{"compound": "hexagonal LuAuO2", "space_group": "P6_3/mmc", "method": "DD-r²SCANH with spin-orbit coupling", "DD-r2SCANH minimum direct gap minus fundamental gap [eV]": 0.00}
{"compound": "rhombohedral calcium metaplumbate (CaPbO3)", "space_group": "R3c", "method": "DD-r²SCANH with spin-orbit coupling", "DD-r2SCANH minimum direct gap minus fundamental gap [eV]": 0.00}